DFT results

At the r2SCAN+rVV10 level, K3BiO (22-1) [Cm, no. 8] (remark: may be polar) shows a γ_surf of 0.34 J m-2.

According to r2SCAN+rVV10, TlYTe2 (10-17) [R-3m, no. 166] has a γ_surf of 0.43 J m-2.